{"compound": "Ru₂PtCu₂Al₃", "space_group": "Cmm2", "method": "PET-MAD-S 1.6 (machine-learned potential)", "unit cell volume [Å³]": 217.0, "number of formula units Z": 2}
{"compound": "C₆H₆Al₂F₂O₄", "space_group": "P1̄", "method": "rVV10", "unit cell volume [Å³]": 209.9, "number of formula units Z": 1, "volume per atom [Å³]": 10.50}
{"compound": "Sc₆InAlN₈", "space_group": "Pmmm", "method": "DFT (PBE)", "unit cell volume [Å³]": 182.3, "number of formula units Z": 1}
{"compound": "MnS", "space_group": "I4̄m2", "method": "DFT (PBEsol)", "unit cell volume (4 atoms) [Å³]": 76.80}
{"compound": "PbZnSSe", "space_group": "P4/mmm", "method": "MACE-MPA-0 (machine-learned potential)", "unit cell volume [Å³]": 95.31, "number of formula units Z": 1, "volume per atom [Å³]": 23.83}
{"compound": "Ca3Mn2N2F4", "space_group": "R-3m", "method": "DFT (r2SCAN)", "unit cell volume (hexagonal axes) [Å³]": 432.3, "number of formula units Z": 3, "volume per atom [Å³]": 13.10}
{"compound": "Ca₅MgLa₄", "space_group": "P2/m", "method": "DFT (PBEsol)", "unit cell volume (Z = 1) [Å³]": 359.9, "volume per atom [Å³]": 35.99}
{"compound": "CaCu5-type YCu5", "space_group": "P6/mmm", "method": "DFT (r2SCAN)", "unit cell volume (Z = 1) [Å³]": 87.24}
{"compound": "InTe", "space_group": "P6₃/mmc", "method": "PBE+D3(BJ)", "unit cell volume (Z = 4) [Å³]": 280.2}
{"compound": "LiTlReBr₆", "space_group": "P3̄1c", "method": "r2SCAN+rVV10", "unit cell volume (18 atoms) [Å³]": 557.3}
{"compound": "CaSrTi₂O₆", "space_group": "P4mm", "method": "DFT (r2SCAN)", "unit cell volume (10 atoms) [Å³]": 117.5, "volume per atom [Å³]": 11.75}
{"compound": "Bi₂SSe₂", "space_group": "Pnma", "method": "DFT (PBEsol)", "unit cell volume [Å³]": 522.9, "number of formula units Z": 4, "volume per atom [Å³]": 26.15}
{"compound": "Sc₅GaN₆", "space_group": "C2/m", "method": "SevenNet-0 (machine-learned potential)", "unit cell volume [Å³]": 268.3, "number of atoms in the cell": 24}
{"compound": "CuAg₂P", "space_group": "I4/mmm", "method": "r2SCAN+rVV10", "unit cell volume (8 atoms) [Å³]": 140.7}
{"compound": "CaHfIrAl", "space_group": "F4̄3m", "method": "OFR2", "unit cell volume [Å³]": 281.2, "number of formula units Z": 4}
{"compound": "TiNbC2", "space_group": "R-3m", "method": "MACE-MPA-0 (machine-learned potential)", "unit cell volume (hexagonal axes, 12 atoms) [Å³]": 129.5}
{"compound": "K₃Pd₂AuH₇", "space_group": "Pmmm", "method": "r2SCAN+rVV10", "unit cell volume (Z = 1) [Å³]": 174.6, "volume per atom [Å³]": 13.43}
{"compound": "ScF₃", "space_group": "Pm3̄m", "method": "BEEF-vdW", "unit cell volume (4 atoms) [Å³]": 68.16, "volume per atom [Å³]": 17.04}
{"compound": "CaLa2SnO6", "space_group": "P21/c", "method": "DFT (PBEsol)", "unit cell volume (20 atoms) [Å³]": 283.1, "volume per atom [Å³]": 14.16}
{"compound": "AgAlZr₂O₆", "space_group": "P4/mmm", "method": "DFT (PBE)", "unit cell volume (10 atoms) [Å³]": 133.2, "volume per atom [Å³]": 13.32}
{"compound": "Na2CdSnSeS3", "space_group": "P1", "method": "DFT (PBEsol)", "unit cell volume (8 atoms) [Å³]": 217.1}
{"compound": "Ta₅V", "space_group": "P4/mmm", "method": "OFR2", "unit cell volume (Z = 1) [Å³]": 102.3}
{"compound": "Hf₂CN", "space_group": "P4/mmm", "method": "DFT (r2SCAN)", "unit cell volume [Å³]": 47.79, "number of atoms in the cell": 4}
{"compound": "NbMo₃S₄Se₄", "space_group": "Pm", "method": "PBE+D3(BJ)", "unit cell volume (Z = 1) [Å³]": 224.8, "volume per atom [Å³]": 18.73}